DFT results

Q: What does r2SCANh give for Ba8Se5S2 (space group I4/mmm)?
A: The total spin moment per formula unit is 0.00 μB.

Task: estimate the r2SCAN+U result for MoTlF4 (space group C2/c).
Answer: total magnetic moment per formula unit 0.00 μB

Q: What does r2SCAN meta-GGA give for InScS2 (space group C2/c)?
A: The net magnetic moment is 0.00 μB per formula unit.

Task: estimate the r2SCAN+rVV10 result for Nb4CoSiTe2Se2 (space group Ibam).
Answer: magnetic moment 0.00 μB per formula unit

Task: estimate the DFT (PBE) result for MnTaC (space group I-4m2) (remark: not the ground state).
Answer: total magnetic moment 2.06 μB per formula unit

Task: estimate the DFT (PBEsol) result for NiCoFe2 (space group R-3m) (remark: another spin order may be lower).
Answer: net magnetic moment 6.94 μB/formula unit

Q: What does HSE06 hybrid DFT give for InFe7CN (space group P42/mmc) (remark: another spin order may be lower)?
A: The total spin moment is 18.70 μB per formula unit.

Q: What does WC give for PdV6Sb (space group Pm-3) (remark: other calculations of this phase find no net moment)?
A: The net moment per formula unit is 1.77 μB.

Q: What does r2SCAN meta-GGA give for LiAgF4 (space group I4/mcm)?
A: The net magnetic moment is 0.00 μB/formula unit.

Q: What does DFT (PBEsol) give for GaY6S4 (space group Cmcm)?
A: The magnetic moment is 0.00 μB per formula unit.

Task: estimate the r2SCAN meta-GGA result for NbCuF6 (space group C2/m).
Answer: net moment per formula unit 0.00 μB

Q: What does r2SCAN+rVV10 give for AlScBr6 (space group R3)?
A: The total spin moment per formula unit is 0.00 μB.

Q: What does DFT (PBEsol) give for Al3FeMn2 (space group P-3m1)?
A: The magnetic moment is 4.21 μB/formula unit.

Q: What does r2SCAN+rVV10 give for Ru3Zr4FeTe4 (space group Pm)?
A: The net magnetic moment is 0.00 μB per formula unit.

Q: What does r2SCAN+rVV10 give for Rh2ThAs (space group Cmcm)?
A: The total magnetic moment is 0.00 μB per formula unit.

Q: What does r2SCAN+rVV10 give for Ba2Zn11Mn2As2Te6Se6 (space group P2221)?
A: The net magnetic moment is 0.00 μB/formula unit.

Task: estimate the r2SCAN meta-GGA result for Ti3FeS6 (space group P-31c).
Answer: net moment 0.00 μB/formula unit

Task: estimate the r2SCAN meta-GGA result for Pt8V (space group I4/mmm) (remark: the magnetic order is undecided).
Answer: net moment per formula unit 0.15 μB

Task: estimate the r2SCAN meta-GGA result for AlSI (space group P21/m).
Answer: net magnetic moment 0.00 μB per formula unit

Task: estimate the r2SCAN meta-GGA result for TeSeO4 (space group Ima2).
Answer: magnetic moment per formula unit 0.00 μB

Q: What does r2SCAN meta-GGA give for EuCu2Si2 (space group I4/mmm)?
A: The total magnetic moment is 0.00 μB per formula unit.

Task: estimate the r2SCAN+rVV10 result for Ta2CS2 (space group P3m1).
Answer: total spin moment per formula unit 0.00 μB

Q: What does AM05 give for Fe3Ta4 (space group P6/mmm)?
A: The net moment per formula unit is 4.18 μB.

Q: What does r2SCAN+rVV10 give for Y3NiTe (space group C2/m)?
A: The magnetic moment is 0.00 μB/formula unit.